Within derived from HSE06 and from an estimate of the branch point (r²SCAN+rVV10), tellurium trioxide (TeO$_3$) [R$\bar{3}$c] is found to have a shifted branch point energy E$_{BP}$ above the conduction band edge of 0.60 eV.